{"formula": "Li₃AgZn₂Ge₂O₈", "sg": "P-4", "xc": "HSE06", "calculated E_gap with SO coupling [eV]": 2.86}
{"formula": "W5N6", "sg": "P63/mcm", "xc": "HSE06", "calculated E_gap with SO coupling [eV]": 0.00}
{"formula": "Y6NiSn2", "sg": "P-62m", "xc": "r2SCAN", "calculated E_gap with SO coupling [eV]": 0.00}
{"formula": "AcNpN₂F", "sg": "P4/nmm", "xc": "r2SCAN", "calculated E_gap with SO coupling [eV]": 0.00}
{"formula": "ZrTaCr", "sg": "Imma", "xc": "r2SCAN", "calculated E_gap with SO coupling [eV]": 0.00}
{"formula": "PbBi₇O₈Cl₈", "sg": "Pmm2", "xc": "HSE06+D3", "calculated E_gap with SO coupling [eV]": 1.49, "D_calc [g/cm^3]": 7.94, "E_compound − E_competing phases [meV per atom]": 31}
{"formula": "silver indium selenide (AgInSe₂)", "sg": "R3m", "xc": "HSE06", "calculated E_gap with SO coupling [eV]": 0.00, "expt.": "AgInSe2 (chalcopyrite, I-42d): band gap = 1.24 eV (direct)"}
{"formula": "Ba₃AuZn", "sg": "P2₁/m", "xc": "r2SCAN", "calculated E_gap with SO coupling [eV]": 0.00}